Calculated properties

Q: What does r2SCAN+rVV10 give for ZnGaSnSb3 (space group Imm2)?
A: The width of the hyperbolic range of photon energy is 0.00 eV, the chroma C* is 5, the lightness L* is 70, the redness a* is 1, the yellowness b* is -4 and the share of sunlight that a flat surface absorbs is 57 %.

Task: estimate the r2SCAN meta-GGA result for kappa-FeMo4Hf9.
Answer: width of the hyperbolic range of photon energy 0.00 eV, chroma C* 1, lightness L* 80.1, redness a* 1, yellowness b* 1 and least plasma energy over polarisations 1.82 eV

Task: estimate the r2SCAN meta-GGA result for Cr3AlC2 (space group P63/mmc).
Answer: width of the hyperbolic range of photon energy 0.00 eV, chroma C* 3, lightness L* 73, redness a* 2, yellowness b* 2 and least plasma energy over polarisations 2.22 eV

Task: estimate the r2SCAN meta-GGA result for PdMnGe (space group P-62m).
Answer: width of the hyperbolic range of photon energy 0.00 eV, chroma C* 3, lightness L* 76, redness a* 2, yellowness b* 2 and least plasma energy over polarisations 3.77 eV